Calculated properties

r2SCAN predicts that the dilute O_N defect in Ti2CN [P4/mmm, #123] (remark: with a chemical potential of -2.87 eV for the replaced atom) has a heat of solution with respect to the pure elemental solute of -4.78 eV.
r2SCAN predicts that a single titanium impurity atom in InZr2N [P63/mmc, #194] (remark: it replaces Zr; with a chemical potential of -0.75 eV for the replaced atom) has a heat of solution with respect to the pure elemental solute of -0.47 eV.
r2SCAN predicts that a single gold impurity atom in CoNbAs [Pnma, #62] (remark: it replaces As; with a chemical potential of -1.25 eV for the replaced atom) has a heat of solution with respect to the pure elemental solute of 1.10 eV.
r2SCAN gives a single aluminum impurity atom in Ru2B3 [P63/mmc, #194] (remark: it replaces B; with a chemical potential of -0.36 eV for the replaced atom) a heat of solution with respect to the pure elemental solute of 1.20 eV.